Calculated properties

Calculations on rhombohedral NaN₃ (011̄2) deposited on tetragonal Bi₂O₂Se (101) with r²SCAN+rVV10 with HSE06 band edges yield a valence offset (film less substrate) of -1.24 eV and a conduction offset (film less substrate) of 3.05 eV.

Calculations on cubic YNiBi (110) deposited on cubic La₂Hf₂O₇ (110) with r²SCAN+rVV10 with HSE06 band edges yield a valence offset (film less substrate) of 4.71 eV and a conduction offset (film less substrate) of -0.979 eV.